crystal, space group, theory, result
Zr2NiZn, P4/mmm, HSE06, unit cell volume (Z = 1) 69.34 Å³; volume per atom 17.34 Å³
intermetallic AuAgIn3, "C2, #5", PBE, unit cell volume (Z = 4) 486.3 Å³; volume per atom 24.31 Å³